formula & theory & unit cell volume [Å³] & number of formula units Z & volume per atom [Å³] \\
\hline
half-Heusler ZnLiAs & PET-OMAD-S (machine-learned potential) & 203.1 & 4 & 16.93 \\